{"compound": "CeNi2Ge2", "space_group": "#139", "method": "DFT (r2SCAN)", "field gradient Vzz (Ni) [×10²¹ V/m²]": 0.88, "field gradient's asymmetry (Ni)": 0.00, "quadrupole coupling size (Ni) [MHz]": 3.45, "highest NQR line (Ni) [MHz]": 1.72, "field gradient Vzz (Ge) [×10²¹ V/m²]": 8.45, "field gradient's asymmetry (Ge)": 0.00}
{"compound": "Rb3Mn2Br5Cl2", "space_group": "#139", "method": "r²SCAN+U+rVV10", "field gradient Vzz (Mn) [×10²¹ V/m²]": -1.74, "field gradient's asymmetry (Mn)": 0.00, "quadrupole coupling size (Mn) [MHz]": 13.9, "highest NQR line (Mn) [MHz]": 4.16, "field gradient Vzz (Cl) [×10²¹ V/m²]": 5.93, "field gradient's asymmetry (Cl)": 0.00}
{"compound": "Zr2Ag2Al", "space_group": "#65", "method": "DFT (r2SCAN)", "field gradient Vzz (Zr) [×10²¹ V/m²]": 0.94, "field gradient's asymmetry (Zr)": 0.91, "quadrupole coupling size (Zr) [MHz]": 3.99, "highest NQR line (Zr) [MHz]": 1.07, "field gradient Vzz (Ag) [×10²¹ V/m²]": 1.43, "field gradient's asymmetry (Ag)": 0.78}
{"compound": "La6NiRuIn2", "space_group": "#148", "method": "DFT (r2SCAN)", "field gradient Vzz (La) [×10²¹ V/m²]": 9.60, "field gradient's asymmetry (La)": 0.33, "quadrupole coupling size (La) [MHz]": 47.8, "highest NQR line (La) [MHz]": 10.1, "field gradient Vzz (Ru) [×10²¹ V/m²]": 0.80, "field gradient's asymmetry (Ru)": 0.02}
{"compound": "LiTaTeO6", "space_group": "R3", "method": "DFT (r2SCAN)", "field gradient Vzz (Li) [×10²¹ V/m²]": 0.133, "field gradient's asymmetry (Li)": 0.00, "quadrupole coupling size (Li) [MHz]": 0.129, "highest NQR line (Li) [MHz]": 0.064, "field gradient Vzz (Ta) [×10²¹ V/m²]": -0.101, "field gradient's asymmetry (Ta)": 0.00}
{"compound": "LaCu(SO4)2", "space_group": "#164", "method": "DFT (r2SCAN)", "field gradient Vzz (La) [×10²¹ V/m²]": -23.6, "field gradient's asymmetry (La)": 0.00, "quadrupole coupling size (La) [MHz]": 117, "highest NQR line (La) [MHz]": 25.1, "field gradient Vzz (Cu) [×10²¹ V/m²]": 0.32, "field gradient's asymmetry (Cu)": 0.00}
{"compound": "C2H3InO5", "space_group": "#122", "method": "r²SCAN+rVV10", "field gradient Vzz (In) [×10²¹ V/m²]": -5.32, "field gradient's asymmetry (In)": 0.44, "quadrupole coupling size (In) [MHz]": 99.3, "highest NQR line (In) [MHz]": 16.3, "field gradient Vzz (C) [×10²¹ V/m²]": 4.45, "field gradient's asymmetry (C)": 0.62}
{"compound": "Nb5Si2P", "space_group": "#140", "method": "DFT (r2SCAN)", "field gradient Vzz (Si) [×10²¹ V/m²]": 2.11, "field gradient's asymmetry (Si)": 0.62, "field gradient Vzz (P) [×10²¹ V/m²]": 2.55, "field gradient's asymmetry (P)": 0.00}